Computed values

cubic GdNiSb / r2SCAN / bulk elastic modulus 95 GPa
Zn2Ru5Se10S2 (space group Pca21, No. 29) / r2SCAN / bulk elastic modulus 129 GPa
LuPd2Sn (space group Fm-3m) / PBEsol / bulk elastic modulus 133 GPa
ScNiAl (space group P4122) / r2SCAN / bulk elastic modulus 122 GPa
rhenium phosphide (ReP2) (space group Pnnm, No. 58), no spin / PBE / bulk elastic modulus 191 GPa
calcium osmium antimonide (CaOsSb) (space group Pnma, No. 62) / r2SCAN / bulk elastic modulus 109 GPa
HfRuPtSi2 (space group I-4m2) / PET-OMat-S (machine-learned potential) / bulk elastic modulus 197 GPa
calcium arsenide (Ca2As) (space group I4/mmm, No. 139) / PET-OMAD-S (machine-learned potential) / bulk elastic modulus 41 GPa
CuGaI4 (space group I-4) / r2SCAN / bulk elastic modulus 9 GPa
BiTiS2 (space group P63/mmc) / r2SCAN / bulk elastic modulus 74 GPa
Ru-Rh compound RuRh (space group P-3m1, No. 164) / PBEsol / bulk elastic modulus 319 GPa
titanium cadmium nitride (Ti3CdN) (space group Pm-3m, No. 221) / PET-OMat-S (machine-learned potential) / bulk elastic modulus 148 GPa
Heusler ScNi2Ga / PBEsol / bulk elastic modulus 148 GPa
HoPt3 (space group Pm-3m) / PBE / bulk elastic modulus 176 GPa
rubidium manganese fluoride (Rb6Mn7F20) (space group C2/m, No. 12) / r2SCAN+U / bulk elastic modulus 63 GPa
thallium mercury cadmium telluride (Tl2Hg2CdTe4) (space group C2/c, No. 15) / r2SCAN+rVV10 / bulk elastic modulus 24 GPa